crystal; space group; case; method; calculated VBM–CBM gap [eV]; lab value
FeAlGe (iron aluminum germanide); Pnma, no. 62; -; TPSS; 0.00; -
sodium carbodiimide (Na2CN2); I4/mmm, no. 139; -; DD-r2SCANH; 6.08; -
Ti2AlO (titanium aluminum oxide); P6_3/mmc, no. 194; -; HSE06; 0.00; -
gold(II) sulfate (AuSO4); C2/c, no. 15; -; HSE06; 2.40; -
Mn2Th3N6 (manganese thorium nitride); I4/mmm, no. 139; -; HSE06; 0.75; -
Ga2InSbN4; R3m, no. 160; -; HSE06; 0.00; -
LaBiSe3 (lanthanum bismuth selenide); Cmcm, no. 63; -; HSE06; 1.34; -
Sc-Ir-Co compound Sc3Ir2Co; P-3m1, no. 164; (10-10) slab, d_slab = 7.7 Å; HISS; 0.00; -
PtSeSO8; Cm; -; rVV10; 1.65; -
BeO; P63mc; -; HSE06; 9.60; BeO (adamantine): band gap 10.5 eV (300 K)
Zr8C4O; P-4m2, no. 115; (001) plane strained biaxially by +1.5%, remaining dimensions unchanged; PBEsol; 0.00; -
K4Zn3PdF12 (potassium zinc palladium fluoride); Im-3m, no. 229; -; HSE06; 3.91; -